Calculated properties

HSE06 gives Ca4TiAs4 [P-43n] a computed band gap Eg of 2.06 eV.
r2SCAN gives the Mn-Rh compound MnRh7 [Fm-3m, cubic] a computed band gap Eg of 0.00 eV.
PBEsol+SOC predicts that Fe3Co4Ge (iron cobalt germanide) [P4/mmm, tetragonal] (at 8 GPa) has a computed band gap Eg of 0.00 eV.
TASK gives the Sr-Cd-Bi compound Sr2CdBi2 [Cmc2_1, orthorhombic] a computed band gap Eg of 0.91 eV.
r2SCAN predicts that ScIn2NpO8 (scandium indium neptunium oxide) [Cmmm, orthorhombic] has a computed band gap Eg of 0.67 eV.
LDA predicts that SnW2O8 [P-3m1] has a computed band gap Eg of 4.04 eV.
rSCAN gives BaNbP2O8 [P-3m1, trigonal] (remark: doubtful: a missing or small moment may come from starting with too little spin, or none) a computed band gap Eg of 0.00 eV.
HSE06 gives RbNpGeO5 [C2/c, monoclinic] a computed band gap Eg of 3.25 eV.
r2SCAN predicts that HfSSe [Pnma, orthorhombic] has a computed band gap Eg of 1.18 eV.
HSE06 gives the Ta-Pd-Rh compound TaPd3Rh5 [Imm2, orthorhombic] a computed band gap Eg of 0.00 eV.
r2SCAN gives Fe3GeAl2 [P4/mmm, tetragonal] (remark: doubtful: it relaxed to a cell whose proportions differ from the given one's by over 8%) a computed band gap Eg of 0.00 eV.
HSE06 predicts that Rb2UNbO6 (rubidium uranium niobium oxide) [Fm-3m, cubic] has a computed band gap Eg of 3.56 eV.